Formula  Space group  System  Theory  Remark  Result
Ta4GaAlC2  P-6m2  (11-20) slab, t_film = 6.2 Å  hybrid DFT (HSE06)  -  calculated bandgap energy 0.00 eV
MgNiO2  Pmmm  uniaxial strain ∥ [001]: -4.5%  r2SCAN+SOC  -  magnetic moment per atom 0.00 Bohr magnetons per atom
ScIr5  Cmmm  -  DFT (r2SCAN)  -  unscreened Drude plasma energy 5.06 eV; minimum principal-axis bare plasma energy ħω_p,min 3.98 eV; lowest plasmon energy ħω_pl 13.47 eV; plasmonic quality factor −ε1/ε2 at 633 nm 0.10; solar-weighted absorptance of an optically thick sample 32 %; daylight transmittance of a 10 nm film 11 %
Li2Ac3OsO9  P-3m1  -  DFT (r2SCAN)  -  O 2p PDOS per atom integrated over occupied states 4.8; band center ε_2p − EF of occupied O states -2.96 eV
Ba7In3O2  Cmmm  -  r2SCAN+rVV10  -  formation enthalpy -1.29 eV/atom
W2NiB2  Immm  -  DFT (r2SCAN)  -  single-crystal elastic constant C11 570 GPa; single-crystal elastic constant C12 237 GPa; single-crystal elastic constant C13 262 GPa; single-crystal elastic constant C22 608 GPa; single-crystal elastic constant C23 176 GPa; single-crystal elastic constant C33 599 GPa
MgBeSn2P4  I-4  aluminum at the tin position (Al_Sn), Wyckoff site 2b, x = 0, y = 0, z = 0.5  r2SCAN with HSE06 band edges  further charges may be stable  unpaired electron number in the q = 0 state 1; unpaired electron number in the q = -1 state 0.00
CaIr2As2  P4/nmm  -  DFT (r2SCAN)  -  Ca-3d N(EF) per eV per Ca atom 0.24; Ir-5d N(EF) per eV per Ir atom 0.37; As-4s N(EF) per eV per As atom 0.044; As-4p N(EF) per eV per As atom 0.25
Au3GaBi2  Imm2  -  DFT (r2SCAN)  -  formation enthalpy -0.02 eV/atom
La2Pt3Zn4Ga  P-4m2  -  DFT (r2SCAN)  -  minimum Pt–Zn interatomic distance 2.55 Å; minimum Zn–Ga interatomic distance 2.55 Å; minimum La–Pt interatomic distance 3.20 Å
LiAg2SbS4  I-4  -  hybrid DFT (HSE06)  -  minimum optical phonon frequency ω_min at the Γ point (imaginary modes negative) 35.13 1/cm
cubic ErSb(100) contact to orthorhombic In4Se3(010)  -  -  r2SCAN+rVV10 with HSE06 band edges  this method failed a lab check: a barrier's change between two metals on one substrate; 4f levels left out  Schottky barrier height for electrons 0.15 eV; Schottky barrier height for holes 0.47 eV
Pd5AgAu4  P4/mmm  -  DFT (r2SCAN)  -  abs. cross section per particle volume (small sphere in water, 400–700 nm) 20 μm²/μm³; abs. cross section per particle volume (small sphere in water, 700–1350 nm) 5.4 μm²/μm³
RhNi2Zn3  P4/mmm  -  DFT (r2SCAN)  -  cell parameter a 2.925 Å; c 8.521 Å; density ρ 9.482 g/cm³; mean distance to the closest neighbouring atom 2.495 Å
C10H9ClO3  P-1  -  r2SCAN+rVV10  -  electron effective mass along a direction 19° from [100] 2.1 m0; electron effective mass along a direction 8° from [11−1] 8.5 m0; effective mass of electrons (27° from the normal to the a–c plane) 28 m0
AuAsSe  Pca2_1  300 K  r2SCAN+rVV10  -  lattice contribution to the thermal conductivity 8.1 W/m-K; monoisotopic lattice thermal conductivity 8.2 W/m-K; polycrystalline lattice thermal conductivity (100 nm grain size) 4.5 W/m-K; lattice thermal diffusivity 4.8 mm²/s; isochoric volumetric heat capacity 1.69 MJ/(m³ K); heat-capacity-weighted anharmonic linewidth-to-frequency ratio in percent 0.71